| Crystal | Space group | Functional | Remark | Result |
|---|---|---|---|---|
| orthorhombic FePdB2 | Amm2 | SevenNet-0 (machine-learned potential) | doubtful: it relaxed to a cell whose proportions differ from the given one's by over 8% | cell volume V 74.39 Å³; number of atoms in the cell 8 |
| tetragonal TiFePt2 | I4/mmm | HSE06 | - | cell volume V (8 atoms) 116.7 Å³ |
| LaMgGa2Al | I-4m2 | LDA | - | cell volume V (Z = 2) 202.9 Å³ |
| rhombohedral CdIn2PbCl6 | R3 | PBEsol | - | cell volume V (hexagonal axes) 893.2 Å³; number of formula units Z 3 |